Simulation summary

Within r²SCAN, Hf3FeZn2 in Cmmm is found to have a Fermi-level density of states of 0.53 per eV per atom. Within r²SCAN, Ca2Ni3IrGa4 in P-4m2 is found to have a Fermi-level density of states of 0.46 per eV per atom. Ni2Sc5Te2 in Pnma, #62 was studied in r²SCAN, where its Fermi-level density of states equals 0.66 per eV per atom. ZrTaAu in P4/nmm was studied in r²SCAN, where its Fermi-level density of states equals 0.80 per eV per atom. Within r2SCAN+rVV10, BiEu2Ba2SbO in I4mm, #107 is found to have a Fermi-level density of states of 0.081 per eV per atom. Within r²SCAN, Pt2Pd3Mo2 in C2/m, #12 is found to have a Fermi-level density of states of 0.69 per eV per atom. TaCu2F8 in P-3m1, #164 was studied in r2SCAN+U, where its Fermi-level density of states equals 0.14 per eV per atom. Within r²SCAN, WPtAu in P4/nmm is found to have a Fermi-level density of states of 0.41 per eV per atom. Within r²SCAN, Sc4HfP5 in Immm is found to have a Fermi-level density of states of 0.18 per eV per atom. Within r²SCAN, Zr2GeAs3 in P-4m2, #115 is found to have a Fermi-level density of states of 0.30 per eV per atom. CuNiRhS4 in Imma was studied in r²SCAN, where its Fermi-level density of states equals 0.31 per eV per atom. Pt19Ge12 in C2, #5 was studied in r²SCAN, where its Fermi-level density of states equals 0.30 per eV per atom.